Simulation summary

## Al1 Mn1 S7 Sm3 (P6₃)
r²SCAN results
shear modulus: 35 GPa
Young's modulus E: 89 GPa

## Si₂C₂H₃Cl₅ (P1̄)
r²SCAN+rVV10 results
shear modulus: 5.5 GPa
Young's modulus E: 14.1 GPa
Poisson's ratio σ: 0.27
D_calc: 1.96 g/cm3
bulk modulus under hydrostatic loading: 10.0 GPa
universal elastic anisotropy index: 3.4